DFT results

Formula; Symmetry; Method; Result
monoclinic La₄AgPdSn₈; Cm; DFT (PBEsol); "unit-cell volume 745.6 Å³; number of formula units Z 2"
CoFeAl4; P4/mmm; PET-OMat-S (machine-learned potential); "unit cell volume 77.14 Å³; number of formula units Z 1"
cubic PdRh₂Se₄; Fd-3m; DFT (r2SCAN); unit cell volume (56 atoms) 1125 Å³
Sc2O2Se; P-3m1; hybrid DFT (HSE06); unit cell volume (Z = 1) 71.23 Å³